Computed values

According to HSE06, Mn2OF3 [Cmcm, no. 63] has a calculated band gap of 1.51 eV.

At the r2SCAN+rVV10 level, Rb2GeTeSe2 [C2/m, no. 12] shows an electron density of states mass of 0.94 m_e, an effective density of conduction states at 300 K of 2.3e+19 per cm³, a distance to the next conduction band of 0.72 eV, a hole mass of 1.3 m_e, a hole density of states mass of 1.4 m_e and an effective density of valence states at 300 K of 3.9e+19 per cm³.

According to r²SCAN, ScZr2TaC4 [P2/m, no. 10] has a mean Bader charge (Sc) of 1.73 e, a mean Bader charge (Zr) of 1.99 e, a mean Bader charge (Ta) of 2.07 e and a mean Bader charge (C) of -1.94 e.

At the r2SCAN+rVV10 level, a β-Ta2N(11-2-1)/cubic PbS(110) stack shows a shortest distance across of 2.44 Å.